Computed values

[r²SCAN] GaAl2As2Sb in #119: volume of the conventional unit cell (12 atoms) = 299.8 Å³
[PET-OMAD-S (machine-learned potential)] BeSiN2 in P3m1: unit cell volume = 33.68 Å³, number of formula units Z = 1
[vdW-DF2] IrNi in Pm-3m: unit cell volume (2 atoms) = 27.60 Å³
[rev-vdW-DF2] HgC12F23 in #2: unit cell volume = 1058 Å³, number of atoms in the cell = 72
[r²SCAN] YSc3BN5 in #44: cell volume V (20 atoms) = 235.3 Å³, volume per atom = 11.76 Å³
[GFN1-xTB (tight binding)] hexagonal-diamond Ge in P63/mmc: unit-cell volume = 97.38 Å³, number of atoms in the cell = 4, volume per atom = 24.35 Å³
[PBEsol] Si7Ge3Sn4 in #160: cell volume (hexagonal axes, Z = 3) = 1020 Å³
[r2SCAN+U] CoRuBr6 in #5: volume of the unit cell (Z = 2) = 461.3 Å³
[rev-vdW-DF2] InPO3 in R3m: volume of the unit cell (hexagonal axes) = 178.8 Å³, number of formula units Z = 3
[r²SCAN] Zr2O in P312: cell volume V (18 atoms) = 288.5 Å³
[r²SCAN] cadmium diarsenide (CdAs2) in #98: conventional cell volume (12 atoms) = 305.3 Å³
[HSE06] NaYSSe in #160: unit-cell volume (hexagonal axes, 12 atoms) = 289.6 Å³, volume per atom = 24.14 Å³
[PET-MAD-S 1.6 (machine-learned potential)] Ba2CaSnSeS3 in #6: cell volume = 232.8 Å³, number of formula units Z = 1, volume per atom = 29.11 Å³
[SevenNet-0 (machine-learned potential)] Hf2NiGa3 in R-3m: unit cell volume (hexagonal axes) = 287.1 Å³, number of atoms in the cell = 18
[PBEsol] AlInB4N2Sb4 in #8: volume of the conventional unit cell (24 atoms) = 396.3 Å³
[PBEsol] Sr2CeSnO6 in #123: unit cell volume = 150.9 Å³, number of formula units Z = 1, volume per atom = 15.09 Å³
[r²SCAN] Be2AlGaSi2P6 in #1: conventional cell volume = 214.1 Å³, number of atoms in the cell = 12
[r²SCAN] LaZnPO in #166: cell volume (hexagonal axes, Z = 6) = 442.8 Å³
[HSE06] Pb3SrTa2S9 in #164: unit cell volume (Z = 1) = 411.0 Å³
[r2SCAN+rVV10] ThP2 in #129: unit-cell volume (6 atoms) = 131.0 Å³, volume per atom = 21.84 Å³
[SCAN] 3C-carborundum: volume of the unit cell = 82.94 Å³, number of atoms in the cell = 8
[SevenNet-l3i5 (machine-learned potential)] RuNi3Si4 in #6: unit cell volume (Z = 1) = 101.3 Å³
[r2SCAN+rVV10] Rb3Mn2Cl7 in #139: cell volume = 647.0 Å³, number of atoms in the cell = 24, volume per atom = 26.96 Å³
[r²SCAN] SrCa3Ti4O12 in Pm: cell volume (20 atoms) = 227.4 Å³
[rev-vdW-DF2] MnPtSn in #131: conventional cell volume (6 atoms) = 120.4 Å³, volume per atom = 20.06 Å³
[r2SCAN0] BaNd2ZnO5 in #140: volume of the unit cell = 523.4 Å³, number of atoms in the cell = 36
[HSE06] Au2O3 in Fdd2: cell volume = 532.3 Å³, number of atoms in the cell = 40
[PBEsol] Cs2PdC2 in #164: conventional cell volume = 140.8 Å³, number of atoms in the cell = 5
[SevenNet-0 (machine-learned potential)] Fe2Co2Ni3 in #65: volume of the unit cell = 154.2 Å³, number of formula units Z = 2
[LDA] Heusler YCu2In: cell volume = 269.2 Å³, number of atoms in the cell = 16
[LDA] rock-salt SnS in Fm-3m: unit cell volume (8 atoms) = 184.2 Å³, volume per atom = 23.03 Å³
[PBEsol] KLiTa2O6 in #25: unit-cell volume (10 atoms) = 125.6 Å³